DFT results

Q: What does HSE06+SOC give for p-type transport in marcasite-type osmium ditelluride?
A: The thermopower at 300 K for a doping level of 1e+18 cm⁻³ is 446 μV/K, the thermopower at 300 K for a doping level of 1e+19 cm⁻³ is 253 μV/K, the thermopower at 300 K for a doping level of 1e+20 cm⁻³ is 98 μV/K and the thermopower at 300 K for a doping level of 1e+21 cm⁻³ is 55 μV/K.

Task: estimate the HSE06+SOC result for electron carriers in tetragonal barium metatitanate (space group No. 99).
Answer: thermopower at 300 K for a doping level of 1e+18 cm⁻³ -519 μV/K, thermopower at 300 K for a doping level of 1e+19 cm⁻³ -324 μV/K, thermopower at 300 K for a doping level of 1e+20 cm⁻³ -148 μV/K and thermopower at 300 K for a doping level of 1e+21 cm⁻³ -33 μV/K

Task: estimate the r2SCAN+SOC result for electron carriers in In$_{2}$AlP$_{3}$ (space group No. 119).
Answer: thermopower at 300 K for a doping level of 1e+18 cm⁻³ -273 μV/K, thermopower at 300 K for a doping level of 1e+19 cm⁻³ -144 μV/K, thermopower at 300 K for a doping level of 1e+20 cm⁻³ -100 μV/K and thermopower at 300 K for a doping level of 1e+21 cm⁻³ -47 μV/K

Task: estimate the r2SCAN+SOC result for p-type transport in YAl$_{3}$C$_{3}$ (space group No. 194) (remark: The undoped crystal's own electrons and holes change the coefficient by 10 μV/K or more up to 10¹⁸ per cm³ at 300 K, up to 10¹⁹ at 600 K and up to 10²⁰ at 900 K, and the second set's often at heavier doping and lower temperature too. Those values, of which some even have their sign reversed, hang on the gap, and on giving electrons and holes the same relaxation time. r2SCAN usually makes a gap too narrow. HSE06 gives these bands a gap of 0.60 eV).
Answer: thermopower at 300 K for a doping level of 1e+18 cm⁻³ 359 μV/K, thermopower at 300 K for a doping level of 1e+19 cm⁻³ 217 μV/K and thermopower at 300 K for a doping level of 1e+20 cm⁻³ 72 μV/K